DFT results

According to DFT (PBEsol), 1T-SiTe2 in P-3m1, #164 has a volume of the unit cell of 81.71 Å³, a number of formula units Z of 1 and a volume per atom of 27.24 Å³. At the OFR2 level, tetragonal Ru-Al compound Ru2Al3 in I4/mmm, #139 shows a volume of the unit cell (Z = 2) of 134.4 Å³. According to r2SCAN+rVV10, orthorhombic La6BiS4 (lanthanum bismuth sulfide) in Cmcm, #63 has a volume of the unit cell of 1242 Å³, a number of formula units Z of 4 and a volume per atom of 28.22 Å³. At the DFT (PBE) level, trigonal Ga2InPSb2 in P3m1, #156 shows a cell volume of 173.6 Å³, a number of atoms in the cell of 6 and a volume per atom of 28.93 Å³. At the hybrid DFT (HSE06) level, monoclinic ordered Sn0.4Si0.3Ge0.3 in Cm, #8 shows a volume of the conventional unit cell (20 atoms) of 525.6 Å³. At the r2SCAN+U+rVV10 level, Cs3W2NCl10 in I4/mmm shows a cell volume (32 atoms) of 960.3 Å³ and a volume per atom of 30.01 Å³. At the r2SCAN+D3(BJ)-ATM level, luzonite-type Ga3InAs4 shows a volume of the unit cell of 190.8 Å³ and a number of formula units Z of 1. According to DFT (PBEsol), tetragonal Sc-Co-In compound Sc2CoIn in P4/mmm, #123 has a volume of the conventional unit cell of 72.99 Å³ and a number of atoms in the cell of 4. At the optB88-vdW level, trigonal Al3In3As2Sb4 in P3m1, #156 shows a unit cell volume (12 atoms) of 369.7 Å³. At the DFT (r2SCAN) level, orthorhombic In2Al2Bi3As (indium aluminum bismuth arsenide) in Cmm2, #35 shows a unit cell volume (Z = 2) of 521.3 Å³. At the DFT (r2SCAN) level, tetragonal Y-Pd-Al compound YPd6Al in P4/mmm, #123 shows a unit cell volume of 126.9 Å³ and a number of formula units Z of 1. According to hybrid DFT (HSE06), Hg2Ta2O7 in Fd-3m has a volume of the conventional unit cell (88 atoms) of 1148 Å³. At the DFT (PBEsol) level, trigonal La-Ag-Al compound La3Ag2Al in P-3m1, #164 shows a cell volume of 158.9 Å³, a number of atoms in the cell of 6 and a volume per atom of 26.49 Å³. At the DFT (PBEsol) level, triclinic Rb2Tl8S5 (rubidium thallium sulfide) in P1, #1 shows a conventional cell volume of 445.7 Å³ and a number of atoms in the cell of 15. At the optB88-vdW level, hexagonal Mg-Sc-Pt compound Mg3Sc3Pt2 in P-62m, #189 shows a unit cell volume (8 atoms) of 163.6 Å³. At the r2SCANh level, monoclinic CuTa3O8 (copper tantalum oxide) in P21/c, #14 shows a unit cell volume (Z = 4) of 557.8 Å³.